Computed values

C15H19IN2O2S (P-1) | r2SCAN+rVV10 | formation energy: -0.17 eV/atom
MgLa2ZrO6 (R3) | PBEsol | formation energy: -3.36 eV/atom
YSc6S8 (Fm-3m) | r2SCAN | formation energy: -2.18 eV/atom
Zr4AsP3 (P-6m2) | r2SCAN | formation energy: -1.53 eV/atom
FeCoNi2 (Pmm2) | PET-OMat-S (machine-learned potential) | formation energy: -0.06 eV/atom
Ta3WO8 (I4/mmm) | r2SCAN | formation energy: -2.29 eV/atom
Sr2BN2F (Pnma) | r2SCAN+rVV10 | formation energy: -2.09 eV/atom
TiRhAs (F-43m) | PBEsol | formation energy: -0.91 eV/atom
Cs3Bi2Br9 perovskite | vdW-DF-cx | formation energy: -1.28 eV/atom
Nb2Mo2O11 (Cm) | r2SCAN | formation energy: -2.44 eV/atom
Fe5In2Si (Fmmm) | PBEsol (remark: not the ground state) | formation energy: 0.02 eV/atom
orthorhombic Cd2SnO4 | rev-vdW-DF2 | formation energy: -1.46 eV/atom
Cr2GeC MAX phase (P63/mmc) | vdW-DF3-opt2 | formation energy: -0.12 eV/atom
SrGaGe (P63/mmc) | r2SCAN+rVV10 | formation energy: -0.65 eV/atom
Zr2PtPdGe2 (P-6m2) | PET-OMAD-S (machine-learned potential) | formation energy: -0.88 eV/atom
Mg3Pd6AgAu2 (C2/m) | r2SCAN+D3(BJ) | formation energy: -0.52 eV/atom